First-principles data

formula  space group  system  experiment  theory  remark  result
tetragonal scheelite bismuth vanadate  -  -  -  GGA-PBEsol  -  ε_inf 7.20
rhombohedral Ge5SSe2Te2  R3m  +2% biaxial strain in the (0001) plane  -  r²SCAN  -  strain component in the direction normal to (0001) -2.608 %
tetragonal CoPd  P4/mmm  -  CoPd (phase not stated): ordered moment 2 μB (for Co, neutron diffraction)  PBEsol+SOC  not the ground state  D(E) averaged from about 0.4 eV below to about 0.4 eV above EF 1.981 states/eV per atom; maximum site-projected spin moment 1.698 Bohr magnetons; largest absolute orbital contribution to an atom's magnetic moment 0.121 Bohr magnetons
monoclinic NbCu4  P2/m  -  -  r²SCAN  -  atomic volume 12.7 Å3/atom
cubic V6PtSn  Pm-3  -  -  r²SCAN  metallic, and in good metals electrons carry most of the heat  K/μ 1.79; longitudinal speed of sound 5.52 km s⁻¹; transverse sound velocity 3.12 km s⁻¹; average sound velocity 3.47 km s⁻¹; Debye temperature (ΘD) 423 K; minimum lattice thermal conductivity 1.1 W/(m·K)
orthorhombic TaMoAs2  Imm2  -  -  LDA  -  atomic volume 16.1 Å3/atom
bilayer with PtSTe on top of ZrS2  -  -  -  r2SCAN+rVV10  unreliable, as it has next to no gap  interlayer binding energy per unit area 14.9 meV Å⁻²; interlayer distance 3.54 Å; interface dipole potential step -0.356 eV
Sr(001) on a ZrN(001) substrate  -  -  -  r2SCAN+rVV10  -  separation work 0.89 J/m²; work of adhesion (capped at twice the metal surface energy) 0.84 J/m²; contact angle 0 deg; interfacial distance 2.81 Å